Q: What does PBEsol + spin-orbit coupling give for TiW7 (Im-3m)?
A: The unscreened plasma frequency is 5.5 eV, the Fermi velocity v_F (rms) is 0.71 ×10⁶ m/s, the spin-summed density of states at the Fermi energy is 0.36 per eV per atom, the electron-phonon coupling parameter λ_ep is 0.17, the transport EPC parameter is 0.17 and the λ_tr-weighted median phonon energy is 20 meV.

Task: estimate the DFT-PBEsol result for full-Heusler Co2GeMn.
Answer: plasma frequency of the majority-spin carriers 4.6 eV, majority-spin DOS at E_F 0.31 per eV per atom, e–ph coupling parameter λ_maj of majority-spin electrons 0.21 and majority-spin transport electron-phonon coupling constant 0.21